DFT results

## Au3Zn2Al [Cmmm]
HSE06 hybrid DFT results
unit cell volume: 191.3 Å³
number of formula units Z: 2

## CdSnS2 [P4mm]
r²SCAN+rVV10 results
cell volume: 97.84 Å³
number of atoms in the cell: 4
volume per atom: 24.46 Å³

## CrNiGe [P63/mmc]
r2SCAN meta-GGA results
remark: not the ground state; doubtful
volume of the unit cell: 78.26 Å³
number of atoms in the cell: 6
volume per atom: 13.04 Å³

## EuNi2Si2 [I4/mmm]
DFT (PBE) results
unit cell volume (10 atoms): 157.6 Å³

## Li4GeS3O [Cmc21]
vdW-DF results
unit cell volume (36 atoms): 630.7 Å³
volume per atom: 17.52 Å³

## Mg2VRh3 [P4/mmm]
r2SCAN meta-GGA results
unit cell volume: 85.80 Å³
number of formula units Z: 1

## AgCuAl2 [P-6m2]
PET-OMat-S (machine-learned potential) results
cell volume V (4 atoms): 60.86 Å³

## CsRbZnFeH6 [P3m1]
PET-OMat-S (machine-learned potential) results
volume of the conventional unit cell (10 atoms): 154.0 Å³
volume per atom: 15.40 Å³

## Ni4AlSi [P-6m2]
SevenNet-l3i5 (machine-learned potential) results
volume of the conventional unit cell (6 atoms): 67.35 Å³

## MoSi2-type Au2Al [I4/mmm]
vdW-DF-cx results
unit cell volume: 98.86 Å³
number of formula units Z: 2

## La3Au3BiSb3 [R3c]
HSE06 hybrid DFT results
volume of the conventional unit cell (hexagonal axes, 60 atoms): 1600 Å³
volume per atom: 26.67 Å³

## KSeO2Br [P21/m]
DFT (PBEsol) results
volume of the conventional unit cell (10 atoms): 240.0 Å³
volume per atom: 24.00 Å³

## LuScNb2Si2 [Ima2]
r2SCAN meta-GGA results
cell volume V (48 atoms): 916.1 Å³

## MnFe3 [P2/m]
PET-OMat-S (machine-learned potential) results
cell volume V (4 atoms): 44.74 Å³

## SnVAsO6 [P312]
SOGGA results
remark: not the ground state
unit cell volume: 95.03 Å³
number of atoms in the cell: 9

## ZrRuPdGa [I-4m2]
PET-OMat-S (machine-learned potential) results
cell volume V (8 atoms): 129.0 Å³

## MoP [P-6m2]
MACE-MPA-0 (machine-learned potential) results
cell volume (Z = 1): 28.38 Å³
volume per atom: 14.19 Å³

## beta-germanium nitride
DFT (PBEsol) results
unit cell volume: 173.0 Å³
number of atoms in the cell: 14
volume per atom: 12.36 Å³

## Hf2TaTiN2 [Amm2]
OFR2 results
cell volume: 166.9 Å³
number of atoms in the cell: 12

## TbNiRhAs2 [P4/nmm]
r2SCAN meta-GGA results
conventional cell volume: 165.6 Å³
number of formula units Z: 2
volume per atom: 16.56 Å³

## Pt2Cu3 [P-3m1]
PET-OMAD-S (machine-learned potential) results
unit cell volume (Z = 1): 73.97 Å³

## HfZrSSe3 [Cm]
rVV10 results
volume of the conventional unit cell: 302.7 Å³
number of atoms in the cell: 12

## gurimite (barium orthovanadate)
PBE+U results
unit cell volume (hexagonal axes): 636.9 Å³
number of atoms in the cell: 39
volume per atom: 16.33 Å³

## HfGe3O8 [Immm]
r2SCAN meta-GGA results
unit cell volume: 244.3 Å³
number of formula units Z: 2
volume per atom: 10.18 Å³

## MgYPdCu [F-43m]
SG4 results
volume of the unit cell: 291.7 Å³
number of atoms in the cell: 16

## CdO [Fm-3m]
DFT-LDA results
volume of the unit cell (8 atoms): 100.5 Å³

## dihafnium nitride [P42/mnm]
DFT (PBEsol) results
unit cell volume (6 atoms): 90.48 Å³

## CsSr2TcO6 [I-4]
r2SCAN meta-GGA results
volume of the conventional unit cell (20 atoms): 311.0 Å³

## MnFeCo2Ni4 [Pmm2]
MEAM (force field) results
unit cell volume: 90.02 Å³
number of atoms in the cell: 8

## Cr2O3 [Ia-3]
r²SCAN+U results
cell volume: 802.4 Å³
number of atoms in the cell: 80

## LuSH [P-6m2]
PET-OMat-S (machine-learned potential) results
unit cell volume: 42.21 Å³
number of atoms in the cell: 3
volume per atom: 14.07 Å³

## Al2PtPd [P4/mmm]
DFT (PBEsol) results
unit cell volume: 56.84 Å³
number of formula units Z: 1